r²SCAN shifted to the HSE06 gap predicts that Sn6NbOF15 (#9) has an onset of direct absorption at 1 per μm of 4.00 eV, a calculated onset above band gap of 0.05 eV, an onset of direct absorption at 10 per μm of 4.70 eV, a direct absorption at 589 nm of 0.00 per μm and an efficiency of an ideal solar cell 0.5 μm thick by direct absorption of 0.0 %.
r²SCAN shifted to the HSE06 gap gives RaTi(PO4)2 (#12) an onset of direct absorption at 1 per μm of 4.62 eV, a calculated onset above band gap of 0.18 eV, an onset of direct absorption at 10 per μm of 4.88 eV, a direct absorption at 589 nm of 0.00 per μm and an efficiency of an ideal solar cell 0.5 μm thick by direct absorption of 0.0 %.
r²SCAN shifted to the HSE06 gap gives BaCa2Ge3O9 (#2) an onset of direct absorption at 1 per μm of 5.54 eV, a calculated onset above band gap of 0.40 eV, an onset of direct absorption at 10 per μm of 6.32 eV, a direct absorption at 589 nm of 0.00 per μm and an efficiency of an ideal solar cell 0.5 μm thick by direct absorption of 0.0 %.
r²SCAN shifted to the HSE06 gap predicts that Yb5O4(SeO3)2Cl3 (#12) has an onset of direct absorption at 1 per μm of 3.94 eV, a calculated onset above band gap of 0.02 eV, an onset of direct absorption at 10 per μm of 4.27 eV, a direct absorption at 589 nm of 0.00 per μm and an efficiency of an ideal solar cell 0.5 μm thick by direct absorption of 0.0 %.